At the DFT-r2SCAN level, Sr3Y2O6 in I4/mmm shows a unit cell volume (Z = 2) of 375.8 Å³ and a volume per atom of 17.08 Å³.

At the r2SCAN+D3(BJ) level, H2IRb in #59 shows a unit cell volume (8 atoms) of 217.8 Å³.

According to DFT-r2SCAN, CoN48W31 in #8 has a conventional cell volume (Z = 2) of 1736 Å³.

At the BEEF-vdW level, CuMoSe4 in #2 shows a cell volume V (Z = 2) of 261.0 Å³ and a volume per atom of 21.75 Å³.

At the DFT-PBEsol level, Hg3Te5Zn2 in #5 shows a cell volume V (20 atoms) of 632.6 Å³ and a volume per atom of 31.63 Å³.

According to DFT-PBEsol, Ni2Pd in #164 has a conventional cell volume (6 atoms) of 71.96 Å³.

According to PET-OMAD-S (machine-learned potential), Ag2CdCu2Zn in #44 has a unit cell volume of 189.1 Å³, a number of formula units Z of 2 and a volume per atom of 15.76 Å³.

At the DFT-r2SCAN level, TaNbTe8 in P422 shows a unit cell volume of 302.9 Å³ and a number of formula units Z of 1.

At the PET-OMat-S (machine-learned potential) level, CHfNNb in #160 shows a unit cell volume (hexagonal axes) of 139.9 Å³, a number of formula units Z of 3 and a volume per atom of 11.66 Å³.

At the DFT-r2SCAN level, NbNiNO in P4/nmm shows a cell volume V of 75.02 Å³ and a number of atoms in the cell of 8.

According to DFT-r2SCAN, La2O5SrZn in #68 has a cell volume of 1088 Å³ and a number of formula units Z of 8.

At the DFT-HSE06 level, Mo3NiW2 in #47 shows a conventional cell volume (Z = 1) of 90.27 Å³.

At the DFT-r2SCAN level, GaGeSr in #194 shows a unit-cell volume of 298.6 Å³ and a number of formula units Z of 4.

At the DFT-r2SCAN level, Co4Pa3Sn4Th in #121 shows a volume of the conventional unit cell of 520.6 Å³, a number of atoms in the cell of 24 and a volume per atom of 21.69 Å³.

According to r2SCAN+U, CrO3Y in #62 has a unit cell volume of 219.0 Å³ and a number of formula units Z of 4.

At the AM05 level, As3Ca2Cs5 in #139 shows a volume of the conventional unit cell of 772.8 Å³, a number of atoms in the cell of 20 and a volume per atom of 38.64 Å³.